Computed values

Y12Co5Te [Immm]; r2SCAN; net moment: 1.94 μB/formula unit
RbTlCa2Re2O10 [P4/nmm]; r2SCAN; net moment: 0.00 μB/formula unit
NaNO<sub>3</sub> (sodium nitrate) [P-62c, hexagonal]; r2SCAN; net moment: 0.00 μB/formula unit
manganese tungsten oxide (MnWO4) [I-4m2, No. 119]; r2SCAN+U; net moment: 0.00 μB/formula unit
cubic double perovskite strontium chromium rhenium oxide; PBEsol (remark: doubtful); net moment: 1.0 μB/formula unit
UV2O6 [P-31m]; r2SCANh; net moment: 4.00 μB/formula unit
NiPt [I4<sub>1</sub>/amd, tetragonal]; HSE06; net moment: 1.31 μB/formula unit
Li2CoTiO4 [C2/m]; PBE (remark: doubtful; another spin order may be lower); net moment: 3.00 μB/formula unit
Rb<sub>2</sub>Au<sub>2</sub>Sb [P-3m1, trigonal]; r2SCAN; net moment: 0.00 μB/formula unit
HfV<sub>2</sub>CrC<sub>4</sub> [R3m, rhombohedral]; EV93 (remark: another spin order may be lower); net moment: 1.65 μB/formula unit
LuPO<sub>4</sub> (lutetium phosphate) [Cmcm, orthorhombic]; PBE; net moment: 0.00 μB/formula unit
YScIr<sub>3</sub>Al [R3m, rhombohedral]; r2SCAN; net moment: 0.00 μB/formula unit
Ba<sub>4</sub>Sb<sub>2</sub>O [Cmcm, orthorhombic]; r2SCAN; net moment: 0.00 μB/formula unit
B2 nickel beryllide; r2SCAN; net moment: 0.00 μB/formula unit
MnTi<sub>2</sub>O<sub>6</sub> [P4<sub>2</sub>/mnm, tetragonal]; r2SCAN+U; net moment: 0.00 μB/formula unit
K2MgFeH6 [Fm-3m]; r2SCAN; net moment: 0.00 μB/formula unit